First-principles data

Within HISS, a Li atom occupying a Ge lattice site in thortveitite-type Sc2Ge2O7 in #12 (1 in 6) is found to have a theoretical gap between filled and empty levels of 3.790 eV, a net spin moment of the cell of 3 μB and a largest spin moment on one atom of 0.835 μB. Within DFT-HSE06, a neutral H vacancy in H4MnO2Br2 in C2/m (36-atom cell) (remark: not the ground state) is found to have a theoretical gap between filled and empty levels of 2.044 eV, a net spin moment of the cell of 19 μB and a largest spin moment on one atom of 4.578 μB. A Be atom occupying a N lattice site (site 1 of 2) in arsenopyrite-type IrN2 (1 in 24) was studied in DFT (LDA), where its theoretical gap between filled and empty levels equals 0.000 eV. A Cr atom occupying a Hg lattice site in zinc-blende HgSe in #216 (1 in 16) was studied in DFT-PBEsol, where its theoretical gap between filled and empty levels equals 0.000 eV. An Al atom occupying an In lattice site in YCu4In in #216 (1 in 4) was studied in r2SCAN+D3(BJ)-ATM, where its theoretical gap between filled and empty levels equals 0.000 eV. W substituting for Bi in La2BiSbTe2 in P-4m2 (1 in 4) was studied in HSE12, where its theoretical gap between filled and empty levels equals 0.000 eV and its largest spin moment on one atom equals 3.029 μB. P substituting for S (site 2 of 5) in a sheet of ZrSn4S10 (1 in 20) was studied in DFT-PBEsol, where its theoretical gap between filled and empty levels equals 0.000 eV. Within DFT-PBEsol, ordered Cd0.75Hg0.25Te in #38 is found to have a theoretical gap between filled and empty levels of 0.164 eV. Within DFT-r2SCAN, Pb2CdSe2Te in #71 is found to have a theoretical gap between filled and empty levels of 0.040 eV. Within DFT-HSE06, a Si atom occupying a S lattice site in orthorhombic GeS (12.5% Si) is found to have a theoretical gap between filled and empty levels of 0.000 eV. Within LC-ωPBE, an As atom occupying an O lattice site in delafossite ScCuO2 in #166 (12.5% As) is found to have a theoretical gap between filled and empty levels of 5.255 eV, a net spin moment of the cell of 1 μB and a largest spin moment on one atom of 0.322 μB.